r²SCAN+U predicts that MgNiCoF6 (space group P-31c) has a field gradient Vzz (Mg) of 0.43 ×10²¹ V/m², a field gradient's asymmetry (Mg) of 0.00, a quadrupole coupling size (Mg) of 2.06 MHz, a highest NQR line (Mg) of 0.619 MHz, a field gradient Vzz (Ni) of -0.166 ×10²¹ V/m² and a field gradient's asymmetry (Ni) of 0.00.
r²SCAN+rVV10 predicts that BaY2Te4 (space group Cmcm) has a field gradient Vzz (Ba) of 7.21 ×10²¹ V/m², a field gradient's asymmetry (Ba) of 0.20, a quadrupole coupling size (Ba) of 41.2 MHz, a highest NQR line (Ba) of 20.7 MHz, a field gradient Vzz (Y) of -4.48 ×10²¹ V/m² and a field gradient's asymmetry (Y) of 0.24.
DFT (r2SCAN) gives BaNiGa (space group P2_1/c) a field gradient Vzz (Ba) of -4.38 ×10²¹ V/m², a field gradient's asymmetry (Ba) of 0.89, a quadrupole coupling size (Ba) of 25.0 MHz, a highest NQR line (Ba) of 14.0 MHz, a field gradient Vzz (Ni) of 3.96 ×10²¹ V/m² and a field gradient's asymmetry (Ni) of 0.47.
DFT (r2SCAN) gives Hf4RuCu (space group P4/mmm) a field gradient Vzz (Ru) of 1.12 ×10²¹ V/m², a field gradient's asymmetry (Ru) of 0.00, a quadrupole coupling size (Ru) of 12.5 MHz, a highest NQR line (Ru) of 3.74 MHz, a field gradient Vzz (Cu) of -3.60 ×10²¹ V/m² and a field gradient's asymmetry (Cu) of 0.00.
DFT (r2SCAN) gives AmReH9 (space group P6_3/mmc) a field gradient Vzz (Re) of 4.13 ×10²¹ V/m², a field gradient's asymmetry (Re) of 0.00, a quadrupole coupling size (Re) of 194 MHz and a highest NQR line (Re) of 58.1 MHz.
DFT (r2SCAN) predicts that VPd9Cu2 (space group P4/mmm) has a field gradient Vzz (V) of -0.97 ×10²¹ V/m², a field gradient's asymmetry (V) of 0.00, a quadrupole coupling size (V) of 1.22 MHz, a highest NQR line (V) of 0.262 MHz, a field gradient Vzz (Cu) of 0.27 ×10²¹ V/m² and a field gradient's asymmetry (Cu) of 0.00.
r²SCAN+U gives In3VO6 (space group R-3) a field gradient Vzz (In) of -5.89 ×10²¹ V/m², a field gradient's asymmetry (In) of 0.69, a quadrupole coupling size (In) of 110 MHz and a highest NQR line (In) of 17.6 MHz.
DFT (r2SCAN) predicts that Sr2Pd4AgSb3 (space group P-4m2) has a field gradient Vzz (Sr) of -0.39 ×10²¹ V/m², a field gradient's asymmetry (Sr) of 0.78, a quadrupole coupling size (Sr) of 2.85 MHz, a highest NQR line (Sr) of 0.451 MHz, a field gradient Vzz (Ag) of 6.14 ×10²¹ V/m² and a field gradient's asymmetry (Ag) of 0.00.